Computed values

| Crystal | Space group | Theory | Result |
|---|---|---|---|
| Hg₄Pd | No. 229 | r²SCAN+rVV10 | unit cell volume (Z = 2) 241.8 Å³ |
| purple plague (Al₂Au) | - | SevenNet-l3i5 (machine-learned potential) | unit cell volume 222.9 Å³; number of formula units Z 4 |
| AlFe₈Hf₃ | No. 160 | DFT-r2SCAN | unit cell volume (hexagonal axes, 36 atoms) 502.9 Å³ |
| AlLiH₄ | No. 60 | DFT-r2SCAN | unit cell volume (24 atoms) 201.8 Å³; volume per atom 8.410 Å³ |
| D019 SnTi₃ | - | MACE-MPA-0 (machine-learned potential) | unit cell volume 143.5 Å³; number of atoms in the cell 8 |
| BiNbZr | No. 139 | DFT-r2SCAN | unit cell volume (12 atoms) 269.7 Å³; volume per atom 22.48 Å³ |
| TiZr₂Pb₃O₉ | No. 156 | DFT-HSE06 | unit cell volume 207.4 Å³; number of atoms in the cell 15 |
| ZrCrSbO₆ | No. 102 | r²SCAN+U | unit cell volume 207.5 Å³; number of atoms in the cell 18 |
| ZrCu₂F₈ | No. 97 | r²SCAN+D3(BJ)-ATM | unit cell volume 277.1 Å³; number of formula units Z 2 |
| Pb₅S₃Se₂ | No. 166 | PBEsol0 | unit cell volume (hexagonal axes, 30 atoms) 802.0 Å³; volume per atom 26.73 Å³ |
| cubic NO2 | Im-3 | HSE06+D3(BJ) | unit cell volume (36 atoms) 474.7 Å³ |
| zincblende HgSe | No. 216 | DFT-PBEsol | unit cell volume (8 atoms) 232.2 Å³; volume per atom 29.02 Å³ |
| Y2ScCu2AgO6 | C2 | DFT-r2SCAN | unit cell volume 355.2 Å³; number of atoms in the cell 24; volume per atom 14.80 Å³ |
| Sn₃LaSi₃ | No. 51 | DFT-r2SCAN | unit cell volume (14 atoms) 353.1 Å³; volume per atom 25.22 Å³ |
| PbCdP₂ | No. 122 | PET-MAD-S 1.6 (machine-learned potential) | unit cell volume (Z = 4) 432.2 Å³; volume per atom 27.01 Å³ |
| NbVK₂O₆ | No. 225 | rSCAN | unit cell volume 477.2 Å³; number of atoms in the cell 40 |